tetragonal SiP in No. 107 by optB88-vdW → unit cell volume (4 atoms) 67.21 Å³
cubic SnS₂ in No. 227 by PET-MAD-S 1.6 (machine-learned potential) → unit cell volume (Z = 16) 1132 Å³, volume per atom 23.58 Å³
orthorhombic CoNiZn₂ in No. 65 by r2SCAN → unit cell volume 94.08 Å³, number of formula units Z 2, volume per atom 11.76 Å³
LiKPb2Cl6 in R3 by SevenNet-l3i5 (machine-learned potential) → unit cell volume (hexagonal axes, 30 atoms) 916.9 Å³, volume per atom 30.56 Å³
Lu4S5O in C2 by r2SCAN → unit cell volume 432.9 Å³, number of formula units Z 2, volume per atom 21.65 Å³
monoclinic CoNiSi₂ in No. 4 by r2SCAN → unit cell volume (Z = 2) 86.08 Å³
tetragonal CoMn₂O₄ in No. 141 by PBE → volume of the conventional unit cell 298.2 Å³, number of formula units Z 4, volume per atom 10.65 Å³
Pb3CdSeTe3 in Cm by HSE06 → volume of the conventional unit cell 514.2 Å³, number of atoms in the cell 16
Mg2PtAg in Cmmm by PBEsol (remark: doubtful: it relaxed to a cell whose proportions differ from the given one's by over 8%) → cell volume (Z = 2) 130.8 Å³, volume per atom 16.35 Å³
Ag2NiAlO4 in P2/m by r2SCAN → volume of the conventional unit cell 89.20 Å³, number of formula units Z 1
ThCr2Si2-type BaRu₂As₂ in No. 139 by PET-OMAD-S (machine-learned potential) → unit-cell volume (10 atoms) 208.2 Å³
ZrNi2Al in Fm-3m by optB88-vdW → volume of the conventional unit cell (16 atoms) 229.1 Å³